Computed values

Formula  Space group  Case  Functional  Remark  Result
La2O2(CN2)  P-3m1  -  DD-r2SCANH with spin-orbit coupling  -  calculated bandgap energy 5.9 eV
Ni(001)/CeO₂(111)  -  -  r2SCAN+rVV10  this method failed a lab check: a work of adhesion's change between two substrates  separation work 2.00 J/m2; Wad (capped at 2γ_metal) 2.00 J/m2; Young's contact angle 108 deg
tetragonal ScAgSn₂  P4/mmm  -  GGA-PBEsol  -  stiffness matrix element C33 127.7 GPa; stiffness matrix element C44 22.27 GPa; direction-averaged Drude plasma frequency 5.448 eV; basal-plane Drude plasma energy ħω_p 5.100 eV; unscreened plasma frequency along c 6.085 eV; ρ0λ averaged over transport directions 12.24 10⁻¹⁶ Ω m²
tetragonal PrRh₂P₂ (101) surface  P4/nmm  outermost layer half a layer of Pr, subsurface RhP  r²SCAN  -  isotropic surface stress f (tensile positive) 1.9 N/m